Simulation summary

hexagonal Si3N4(11-20)/TiO2(110) [P42/mnm] interface by r²SCAN+rVV10 → work of separation (WoS) 2.17 J/m², shortest distance across the interface 1.65 Å, interface dipole (ID) 1.51 eV
tetragonal manganese disilicide (MnSi2) in P4/mmm, No. 123 by r²SCAN → lowest optical phonon frequency at Γ (imaginary shown as negative) 219.8 cm⁻¹